DFT results

Task: estimate the r2SCAN meta-GGA result for Y3RhPd2In2Sn in Amm2.
Answer: free-carrier plasma energy without interband screening 3.37 eV, lowest principal unscreened plasma frequency 2.71 eV, energy of the lowest-lying plasmon 13.12 eV, absorptance averaged over the solar spectrum in the opaque limit 48 %, visible light transmission (VLT) through a 10 nm film 26 % and width of the hyperbolic region 0.00 eV

Q: What does r2SCAN meta-GGA give for Sr2PtIrN2 in Pmmm?
A: The free-carrier plasma energy without interband screening is 5.17 eV, the lowest principal unscreened plasma frequency is 1.41 eV, the energy of the lowest-lying plasmon is 13.51 eV, the −ε1/ε2 at 633 nm is 0.15 and the absorptance averaged over the solar spectrum in the opaque limit is 46 %.

Q: What does r2SCAN meta-GGA give for Pd2Pt5Ag in Pbam?
A: The free-carrier plasma energy without interband screening is 4.35 eV, the lowest principal unscreened plasma frequency is 4.15 eV, the −ε1/ε2 at 633 nm is 0.97, the absorptance averaged over the solar spectrum in the opaque limit is 23 %, the visible light transmission (VLT) through a 10 nm film is 19 % and the width of the hyperbolic region is 0.00 eV.

Q: What does r2SCAN meta-GGA give for ScZn2Al2 in I4/mmm?
A: The free-carrier plasma energy without interband screening is 4.48 eV, the lowest principal unscreened plasma frequency is 3.47 eV, the energy of the lowest-lying plasmon is 13.93 eV, the absorptance averaged over the solar spectrum in the opaque limit is 40 %, the visible light transmission (VLT) through a 10 nm film is 16 % and the width of the hyperbolic region is 0.00 eV.